DFT results

| Compound | Functional | Remark | Result |
|---|---|---|---|
| Ca4P2O(001) (I4/mmm)/PbS(100) (Fm-3m) | r2SCAN+rVV10 | - | interface separation energy 0.84 J/m2; shortest nearest-neighbor distance across the interface 2.71 angstrom; interface dipole potential step ΔV -0.86 eV |
| CaSc2O4(100) (Pnma)/ZrO2(101) (P4_2/nmc) | r2SCAN+rVV10 | - | interface separation energy 1.06 J/m2; shortest nearest-neighbor distance across the interface 2.04 angstrom; interface dipole potential step ΔV -1.54 eV |
| BiScO3(010) (Cc)/BaSnO3(110) (Pm-3m) | r2SCAN+rVV10 | - | interface separation energy 2.81 J/m2; shortest nearest-neighbor distance across the interface 2.02 angstrom |
| In(001) (I4/mmm)/LaZn5(0001) (P6/mmm), coincidence cell 3 | r2SCAN+rVV10 | - | interface separation energy 1.77 J/m2; shortest nearest-neighbor distance across the interface 2.84 angstrom; Φ(In) − Φ(LaZn5) -0.624 eV |
| Zr-ended CaZrO3(010)–V(110) interface | r2SCAN+rVV10 | this method failed a lab check: a work of adhesion's change between two substrates | work of interfacial separation per unit area 2.28 J/m2; work of adhesion (capped at twice the metal surface energy) 2.28 J/m2; contact angle 103 ° |
| Ti(0001) (P6_3/mmc)/SrS(100) (Fm-3m), coincidence cell 2 | r2SCAN+rVV10 | this method failed a lab check: work of separation | interface separation energy 1.15 J/m2 |
| AlTaO4(010) (Pbcn)/Ca4As2O(001) (I4/mmm) | r2SCAN+rVV10 | - | interface separation energy 1.81 J/m2; shortest nearest-neighbor distance across the interface 2.35 angstrom; interface dipole potential step ΔV 0.782 eV |
| Fd-3m ZnRh2O4(110) on P21/m TiS3(001) | r2SCAN+rVV10 | - | interface separation energy 1.25 J/m2; shortest nearest-neighbor distance across the interface 2.21 angstrom; interface dipole potential step ΔV 0.133 eV |
| F-43m GaSb(111)A on P-3m1 Ag2BaS2(0001) | r2SCAN+rVV10 | - | interface separation energy 0.86 J/m2; shortest nearest-neighbor distance across the interface 2.38 angstrom; interface dipole potential step ΔV 0.23 eV |
| CuAlO2(10-10) (P6_3/mmc)/BaTiO3(100) (P4mm) | r2SCAN+rVV10 | - | interface separation energy 0.994 J/m2; shortest nearest-neighbor distance across the interface 1.89 angstrom; interface dipole potential step ΔV 0.482 eV |
| CdF2(111) (Fm-3m)/InVO4(010) (Cmcm) | r2SCAN+rVV10 | - | interface separation energy 1.35 J/m2; shortest nearest-neighbor distance across the interface 2.04 angstrom; interface dipole potential step ΔV -1.88 eV |
| Fm-3m CaSe(100) on Fm-3m PbSe(100) | r2SCAN+rVV10 | - | interface separation energy 0.93 J/m2; shortest nearest-neighbor distance across the interface 2.95 angstrom; interface dipole potential step ΔV -0.48 eV |
| TiAl3(112) (I4/mmm)/CdO(100) (Fm-3m), coincidence cell 2 | r2SCAN+rVV10 | this method failed a lab check: work of separation | interface separation energy 2.61 J/m2 |
| Im-3m Ra(111) on P63mc InN(0001)A | r2SCAN+rVV10 | this method failed a lab check: work of separation | interface separation energy 1.93 J/m2 |
| Dy2O3(110) (Ia-3)/NaN3(01-12) (R-3m) | r2SCAN+rVV10 | - | interface separation energy 0.88 J/m2; shortest nearest-neighbor distance across the interface 2.28 angstrom; interface dipole potential step ΔV 0.12 eV |
| P4/mmm MnIr(110) on I4/mmm Y2BiO2(101) | r2SCAN+rVV10 | - | interface separation energy 1.89 J/m2; shortest nearest-neighbor distance across the interface 2.72 angstrom; Φ(MnIr) − Φ(Y2BiO2) 1.29 eV |
| Pm-3m HoMg(110) on I-42d CuAlS2(110) | r2SCAN+rVV10 | this method failed a lab check: work of separation | interface separation energy 2.04 J/m2 |
| Ba3GeO(010) (Pnma)/SrSi6N8(010) (Imm2) | r2SCAN+rVV10 | - | interface separation energy 1.11 J/m2; shortest nearest-neighbor distance across the interface 1.65 angstrom; interface dipole potential step ΔV -2.53 eV |
| GdGaO3(100) (Pnma)/LiO(11-20) (P6_3/mmc) | r2SCAN+rVV10 | - | interface separation energy 1.55 J/m2; shortest nearest-neighbor distance across the interface 1.81 angstrom; interface dipole potential step ΔV 1.06 eV |
| Al(100) (Fm-3m)/ZrO2(111) (P2_1/c) | r2SCAN+rVV10 | this method failed a lab check: work of separation | interface separation energy 1.05 J/m2 |
| Co2MnGa(111) (Fm-3m)/CaZn2P2(0001) (P-3m1) | r2SCAN+rVV10 | this method failed a lab check: work of separation | interface separation energy 3.65 J/m2 |
| Zr5Al3C(0001) (P6_3/mcm)/Ru(0001) (P6_3/mmc) | r2SCAN+rVV10 | - | interface separation energy 4.64 J/m2; shortest nearest-neighbor distance across the interface 2.43 angstrom; Φ(Zr5Al3C) − Φ(Ru) -0.925 eV |
| Cu3Sn(100) (Pmmn)/Pd7Se2(100) (P2_1/c) | r2SCAN+rVV10 | - | interface separation energy 2.44 J/m2; shortest nearest-neighbor distance across the interface 2.55 angstrom; Φ(Cu3Sn) − Φ(Pd7Se2) -0.403 eV |
| HfW2(111) (Fd-3m)/BeO(0001)A (P6_3mc) | r2SCAN+rVV10 | this method failed a lab check: work of separation | interface separation energy 3.16 J/m2 |
| NbC(001)–Sn(100) interface | r2SCAN+rVV10 | - | work of interfacial separation per unit area 1.10 J/m2; work of adhesion (capped at twice the metal surface energy) 1.10 J/m2; contact angle 31 °; equilibrium interfacial distance d0 2.66 angstrom |
| NiF2(100) (P4_2/mnm)/CuCrO2(1-102) (R-3m) | r2SCAN+rVV10 | - | interface separation energy 1.04 J/m2; shortest nearest-neighbor distance across the interface 1.99 angstrom; interface dipole potential step ΔV 1.09 eV |
| Pt(110) (Fm-3m)/MnSb(10-11) (P6_3/mmc), coincidence cell 3 | r2SCAN+rVV10 | - | interface separation energy 3.93 J/m2; shortest nearest-neighbor distance across the interface 2.55 angstrom; Φ(Pt) − Φ(MnSb) 1.90 eV |
| Bi2Se3(0001) (R-3m)/InSiTe3(0001) (P-31m) | r2SCAN+rVV10 | - | interface separation energy 0.28 J/m2; shortest nearest-neighbor distance across the interface 3.83 angstrom |
| BaTiO3(110) (P4mm)/LaInO3(100) (Pnma) | r2SCAN+rVV10 | - | interface separation energy 2.59 J/m2; shortest nearest-neighbor distance across the interface 1.91 angstrom; interface dipole potential step ΔV 0.09 eV |
| SnF4(001) (I4/mmm)/SmSF(001) (P4/nmm), coincidence cell 2 | r2SCAN+rVV10 | - | interface separation energy 0.694 J/m2; shortest nearest-neighbor distance across the interface 2.21 angstrom; interface dipole potential step ΔV 1.83 eV |
| GaAs(110) (F-43m)/HgF2(110) (Fm-3m) | r2SCAN+rVV10 | - | interface separation energy 1.97 J/m2; shortest nearest-neighbor distance across the interface 1.83 angstrom |
| R-3m PtCoO2(01-12) on P42/mnm TiO2(100) | r2SCAN+rVV10 | this method failed a lab check: work of separation | interface separation energy 0.76 J/m2 |